{"formula": "Cu₂ZnSnO₄", "sg": "P1̄, #2", "case": "P1̄ ordering", "xc": "r2SCAN meta-GGA", "total-energy difference E − E(ordered C2/m) [meV atom⁻¹]": -2.095}